First-principles data

crystal, symmetry, theory, real permittivity ε′ at 633 nm, Im(ε) at 633 nm
Co2Pt3, "I4/mmm, #139", r2SCAN, -14, 27
LaPtAl6, "P4/mmm, #123", r2SCAN, 1.6, 23
Sc2Ni2Ga, C2/c, r2SCAN, -2.9, 18
HgCd2, "I4/mmm, #139", r2SCAN, -25, 22
Pd4Cu3As2, "P-3m1, #164", r2SCAN, -2.2, 14
Zn3GaO4, "I-42m, #121", r2SCAN, -0.59, 0.26
Ca4CuAu, "C2/c, #15", r2SCAN, -8.9, 8.3
Ni5B2P, I4/mcm, r2SCAN, -3.2, 16
LaRh6GeAs3, P-6m2, r2SCAN, 8.3, 24
YOsB4, "Pbam, #55", r2SCAN, 9.6, 11
ScNi2Sn, "P6_3/mmc, #194", r2SCAN, 8.4, 19
Y3RhIr2ZnSn2, "Amm2, #38", r2SCAN, 1.1, 14
Au4InGaSn2, Imma, r2SCAN, -28, 22
Sr3Hg2Sb4, "C2/m, #12", r²SCAN+rVV10, 16, 15
Sc3Ag2Zn3, "P-62m, #189", r2SCAN, -8.4, 17
VRhIr2, "Cmcm, #63", r2SCAN, 12, 58
PrNiGe, Pnma, r2SCAN, 4.9, 15
TaNbMnB4, "Imm2, #44", r2SCAN, 1.3, 22
Sc2MgIn9, "P4/mmm, #123", r2SCAN, -24, 26
Ta4CoAl, "P4/mcc, #124", r2SCAN, 3.2, 26
ScPtSi3, "P2/m, #10", r2SCAN, 5.0, 18
YTeSe, "Immm, #71", r²SCAN+rVV10, 4.7, 1.3
PdPtGe2, "P-3m1, #164", r2SCAN, -10, 18
SrNiBi2, "C2/m, #12", r²SCAN+rVV10, -7.4, 7.6
CaMg7, Fm-3m, r2SCAN, -21, 4.4
Sc2Ni3Ga, "P6_3/mmc, #194", r2SCAN, -9.0, 26
YRhInGa4, "P4/mmm, #123", r2SCAN, 2.0, 24
Y5MgZn6, "Immm, #71", r2SCAN, 2.3, 18
BaAuAl2Ge, I4mm, r2SCAN, 11, 22
Sc3TiCu2, "P4mm, #99", r2SCAN, -4.6, 15
Zr4AlC2Se, "P-6m2, #187", r2SCAN, 2.6, 15
MgHf, "Pmmn, #59", r2SCAN, -4.1, 23